DFT results

According to r2SCAN+U+rVV10 shifted to the HSE06 gap, Li2Fe2Cl7 (space group C2/m) has a theoretical energy difference ΔE (absorption onset minus band gap) of 0.00 eV, a direct-transition absorption onset at α = 10 × 10⁴ cm⁻¹ of 1.09 eV and a 589 nm absorption coefficient due to k-conserving transitions of 0.00 per μm.
At the r2SCAN with HSE06 band edges level, an O vacancy in Sr2Zr7O16 (space group R-3) (site 6c at 0 0 0.43) (remark: further charges may be stable) shows a (+2/0) level relative to the valence band maximum of 4.13 eV and a (+2/0) level's depth below the conduction band minimum of 1.54 eV.
According to r2SCAN meta-GGA, the (120) surface of Li2FeSiO4 (space group Pmn21) has a surface energy per unit area of 0.66 J/m2.
According to G0W0+BSE, PdPbF6 (space group R-3) (-1% biaxial strain in the (0001) plane) has a lowest bright exciton energy of 4.548 eV and a BSE refractive index at 589 nm of 1.850.